Computed values

formula & symmetry & theory & result \\
\hline
AuYBaSi$_{3}$ & Fmmm & r2SCAN & cell volume (Z = 8) 1104 Å³ \\
ZnPbSb2 & I-42d & r2SCAN+rVV10 & unit-cell volume (16 atoms) 518.9 Å³ \\
ZnPd$_{2}$Pt & Pmmm & PBEsol & cell volume V (4 atoms) 57.26 Å³; volume per atom 14.32 Å³ \\
NiLa & Cmcm & BLYP & unit cell volume 195.9 Å³; number of formula units Z 4; volume per atom 24.49 Å³ \\
ordered Hf$_{0.5}$Zr$_{0.5}$O$_{2}$ & P-4m2 & revPBE & unit-cell volume (6 atoms) 69.97 Å³ \\
Zr$_{2}$BaO$_{5}$ & Cmmm & r2SCAN & cell volume V 230.6 Å³; number of formula units Z 2 \\
MgScAlTiO6 & R3 & r2SCAN & conventional cell volume (hexagonal axes) 300.3 Å³; number of atoms in the cell 30 \\
Hg4ZnS5 & I-4m2 & PBE+D3 & cell volume V (20 atoms) 496.9 Å³ \\
Ag$_{2}$GeTe$_{2}$S & Cmc2$_{1}$ & HSE06+D3 & volume of the conventional unit cell 637.0 Å³; number of atoms in the cell 24; volume per atom 26.54 Å³ \\
InBeSiN$_{3}$ & Cc & r2SCAN & volume of the unit cell 246.2 Å³; number of formula units Z 4; volume per atom 10.26 Å³ \\
InRbO$_{2}$ & R-3m & r2SCAN & cell volume (hexagonal axes, 12 atoms) 186.1 Å³ \\
C$_{3}$Si$_{5}$ & Amm2 & PET-OMAD-S (machine-learned potential) & cell volume V 197.5 Å³; number of atoms in the cell 16 \\
LaCuSb2 & P4/nmm & PET-OMAD-S (machine-learned potential) & unit cell volume (Z = 2) 192.3 Å³ \\
PbCd$_{7}$Si$_{8}$As$_{4}$P$_{12}$ & P1 & r2SCANh & volume of the unit cell 708.5 Å³; number of atoms in the cell 32; volume per atom 22.14 Å³ \\
VCo$_{2}$F$_{6}$ & P4$_{2}$/mnm & r2SCAN+U & volume of the unit cell (18 atoms) 214.9 Å³ \\
PbSi$_{5}$C$_{3}$Ge$_{3}$ & P3m1 & PBEsol & unit cell volume (Z = 1) 185.6 Å³; volume per atom 15.47 Å³ \\